Computed values

## tungsten nitride WN₂ (Fd3̄m, #227)
DFT-r2SCAN results
shear modulus of elasticity: 28.2 GPa
Young's modulus of elasticity: 78.9 GPa
lateral contraction ratio ν: 0.40
density: 4.58 g/cc
bulk modulus of elasticity: 131 GPa
universal anisotropy index A^U: 0.24
experiment: WN2 (phase not stated): density 7.7 g/cm³ (298 K)